DFT results

r2SCAN meta-GGA gives TmFe4B in P6/mmm a conventional cell volume (Z = 2) of 153.8 Å³ and a volume per atom of 12.82 Å³.
DFT (PBEsol) gives NbMo3 in Cmmm a volume of the unit cell of 126.5 Å³ and a number of atoms in the cell of 8.
PET-OMat-S (machine-learned potential) predicts that Ga<sub>2</sub>SSe<sub>2</sub> in Immm has a cell volume of 215.5 Å³, a number of formula units Z of 2 and a volume per atom of 21.55 Å³.
DFT (PBEsol) predicts that B1 strontium telluride has a volume of the conventional unit cell (Z = 4) of 289.5 Å³ and a volume per atom of 36.19 Å³.
r2SCAN meta-GGA predicts that 21R-silicon carbide has a volume of the conventional unit cell (hexagonal axes, Z = 21) of 434.0 Å³.
DFT (PBEsol) gives NbV<sub>2</sub>N in C2/m a conventional cell volume (Z = 2) of 97.24 Å³.
r2SCAN+rVV10 predicts that Bi<sub>2</sub>O<sub>2</sub>Te (bismuth oxytelluride) in I4/mmm has a cell volume of 200.3 Å³ and a number of formula units Z of 2.
PET-OMat-S (machine-learned potential) predicts that Mg<sub>2</sub>V<sub>3</sub>O<sub>8</sub> in C2/m has a conventional cell volume (26 atoms) of 287.1 Å³ and a volume per atom of 11.04 Å³.
r2SCAN+rVV10 predicts that Nd<sub>5</sub>AgTe<sub>4</sub> in Immm has a unit cell volume (20 atoms) of 625.4 Å³ and a volume per atom of 31.27 Å³.
r2SCAN meta-GGA gives Cu5Co2PtNi6 in Cm a unit cell volume (28 atoms) of 317.5 Å³.
r2SCAN meta-GGA predicts that BaAu<sub>4</sub>Sn in Cmcm has a volume of the unit cell of 610.8 Å³ and a number of formula units Z of 4.
MACE-MPA-0 (machine-learned potential) gives Pb<sub>3</sub>MgS<sub>4</sub> in P4/mmm a conventional cell volume (Z = 1) of 202.7 Å³.